[r2SCAN+rVV10] orthorhombic YbCmTe3 (Cmcm): formation energy with spin-orbit coupling = -1.489 eV/atom, states at Fermi level with spin-orbit coupling = 1.05 per eV per atom